Within DFT (PBE), orthorhombic CsK (#63) is found to have a net magnetic moment of 0.00 μB per formula unit.
orthorhombic InGaV₂O₆ (#33) was studied in r²SCAN+U, where its net magnetic moment equals 0.00 μB per formula unit.
GdFe6Al6 (Immm) was studied in r2SCAN meta-GGA, where its net magnetic moment equals 5.23 μB per formula unit.
orthorhombic Cs₂ZnI₄ (#62) was studied in r2SCAN meta-GGA, where its net magnetic moment equals 0.00 μB per formula unit.
Within r2SCAN meta-GGA, cubic PrMg₂ (#227) (remark: 4f moments left out) is found to have a net magnetic moment of 0.00 μB per formula unit.
hexagonal TlCuTe (#187) was studied in r²SCAN+rVV10, where its net magnetic moment equals 0.00 μB per formula unit.
Within r2SCAN meta-GGA, K2CuCl4 (P4/mmm) (remark: not the ground state) is found to have a net magnetic moment of 1.00 μB per formula unit.
Ba2MnTaO6 (I4/mmm) was studied in r2SCAN meta-GGA, where its net magnetic moment equals 0.00 μB per formula unit.